{"formula": "Sr₂NiZn₂", "sg": "No. 12", "xc": "r2SCAN", "elastic constant (C11) [GPa]": 53.5, "elastic constant (C12) [GPa]": 26.8, "elastic constant (C13) [GPa]": 19.7, "elastic constant (C22) [GPa]": 55.1, "elastic constant (C23) [GPa]": 33.7, "elastic constant (C33) [GPa]": 49.7}
{"formula": "RbLaTiO₄", "sg": "No. 129", "xc": "r2SCAN", "elastic constant (C11) [GPa]": 186, "elastic constant (C12) [GPa]": 50.8, "elastic constant (C13) [GPa]": 61.3, "elastic constant (C33) [GPa]": 101, "elastic constant (C44) [GPa]": 29.2, "elastic constant (C66) [GPa]": 81.5}
{"formula": "La₂MgCoO₆", "sg": "No. 148", "xc": "r²SCAN+U", "elastic constant (C11) [GPa]": 253, "elastic constant (C12) [GPa]": 127, "elastic constant (C13) [GPa]": 110, "elastic constant (C33) [GPa]": 297, "elastic constant (C44) [GPa]": 76.3, "elastic constant (C14) [GPa]": 10.0}
{"formula": "LaFeAs₂", "sg": "No. 51", "xc": "r2SCAN", "elastic constant (C11) [GPa]": 154, "elastic constant (C12) [GPa]": 42.3, "elastic constant (C13) [GPa]": 61.3, "elastic constant (C22) [GPa]": 138, "elastic constant (C23) [GPa]": 62.3, "elastic constant (C33) [GPa]": 142}
{"formula": "Rh₂ZnIn", "sg": "No. 225", "xc": "r2SCAN", "elastic constant (C11) [GPa]": 256, "elastic constant (C12) [GPa]": 146, "elastic constant (C44) [GPa]": 94.8}
{"formula": "ScGaAl₂", "sg": "No. 123", "xc": "r2SCAN", "elastic constant (C11) [GPa]": 196, "elastic constant (C12) [GPa]": 48.0, "elastic constant (C13) [GPa]": 38.4, "elastic constant (C33) [GPa]": 186, "elastic constant (C44) [GPa]": 71.9, "elastic constant (C66) [GPa]": 70.8}
{"formula": "RhSnF₆", "sg": "No. 2", "xc": "r2SCAN", "elastic constant (C11) [GPa]": 58.6, "elastic constant (C12) [GPa]": 4.0, "elastic constant (C13) [GPa]": 28.9, "elastic constant (C22) [GPa]": 44.0, "elastic constant (C23) [GPa]": 25.7, "elastic constant (C33) [GPa]": 68.6}
{"formula": "CuMg₂Co₃O₈", "sg": "No. 160", "xc": "r²SCAN+U", "elastic constant (C11) [GPa]": 335, "elastic constant (C12) [GPa]": 143, "elastic constant (C13) [GPa]": 119, "elastic constant (C33) [GPa]": 313, "elastic constant (C44) [GPa]": 43.9, "elastic constant (C14) [GPa]": 21.8}